Calculated properties

At the r²SCAN level, Cs2NaAl3F12 [R-3m] shows an E_above_hull of 0.0 meV atom⁻¹, an atomisation energy per atom of 4.99 eV per atom and a crystallographic density Dx of 3.82 g cm⁻³. According to r²SCAN+rVV10, C26H30N2NiO4P2S4 [P-1] has an E_above_hull of 207 meV atom⁻¹, an atomisation energy per atom of 4.76 eV per atom and a crystallographic density Dx of 1.60 g cm⁻³. According to r²SCAN+rVV10, Li2C6H4O8S2·2H2O [P-1] has an E_above_hull of 126 meV atom⁻¹, an atomisation energy per atom of 4.67 eV per atom and a crystallographic density Dx of 1.97 g cm⁻³. According to r²SCAN+U+rVV10, Cu2CoBr4 [I-42m] has an E_above_hull of 34 meV atom⁻¹ and a crystallographic density Dx of 4.92 g cm⁻³. According to r²SCAN+rVV10, KMgNpCl6 [P-31c] has an E_above_hull of 71 meV atom⁻¹, an atomisation energy per atom of 4.05 eV per atom, a crystallographic density Dx of 3.23 g cm⁻³ and a SOC-corrected formation energy of -2.301 eV per atom. At the r²SCAN+U level, Mg6CoMnO8 [P4/mmm] shows an E_above_hull of 16 meV atom⁻¹ and a crystallographic density Dx of 4.20 g cm⁻³. According to r²SCAN+U, VOF2 [P1] has an E_above_hull of 20 meV atom⁻¹ and a crystallographic density Dx of 3.50 g cm⁻³. Experimentally, VOF2 (phase not stated) has a density of 3.396 g/cm³ (293 K, pycnometry). According to r²SCAN+rVV10, C14H12N2O4Pb [P-1] has an E_above_hull of 144 meV atom⁻¹, an atomisation energy per atom of 5.17 eV per atom, a crystallographic density Dx of 2.47 g cm⁻³ and a SOC-corrected formation energy of -0.310 eV per atom. At the r²SCAN level, MgAs4 [P2_1/c] shows an E_above_hull of 0.0 meV atom⁻¹, an atomisation energy per atom of 2.94 eV per atom and a crystallographic density Dx of 4.59 g cm⁻³. In the lab, MgAs4 (P41212) shows a density of 4.62 g/cm³. At the r²SCAN+rVV10 level, K2NpS4 [I4/mmm] shows an E_above_hull of 169 meV atom⁻¹, an atomisation energy per atom of 4.08 eV per atom, a crystallographic density Dx of 3.61 g cm⁻³ and a SOC-corrected formation energy of -1.374 eV per atom. According to r²SCAN+rVV10, C14H16MgN2O12 [P-1] has an E_above_hull of 304 meV atom⁻¹, an atomisation energy per atom of 4.83 eV per atom and a crystallographic density Dx of 1.71 g cm⁻³. According to r²SCAN+U, CsSn2MoF8 [P-1] has an E_above_hull of 31 meV atom⁻¹, a crystallographic density Dx of 4.47 g cm⁻³ and a SOC-corrected formation energy of -2.638 eV per atom.